We ran GW (G₀W₀@PBEsol) on ScTaPd2Pb2 (R3m) and found that its computed smallest direct gap is 0.986 eV.
We ran r2SCAN on KCuFe2Se4 (P2/c) and found that its volume per atom is 27 Å^3/atom.
When Na2LiAs (P63/mmc) is calculated with r²SCANh, the total magnetic moment per atom is 0.0 μB/atom.
When Sr2Pt (Pnma) is calculated with r²SCAN, for the best-conducting or the mean polarisation, the energy of the lowest-lying plasmon mode for the most conducting or the mean polarization is 7.78 eV.
We ran r²SCAN+rVV10 on K2HgTiO4 (Amm2) and found that its formation energy per atom is -2.0 eV atom⁻¹.
When Li2AgLuCl6 (C2/m) is calculated with HSE06, the computed band gap is 5.1 eV.
When the (001) face of α-strontium disilicide (8.1 Å thick film) is calculated with r2SCAN, the E_surf is 0.9 J/m2.
We ran r2SCAN on Mg2InAlS4 (I-42m) and found that its volumetric mass density is 2.84 g/cm^3 and its cohesive energy (E_coh) is 3.85 eV atom⁻¹.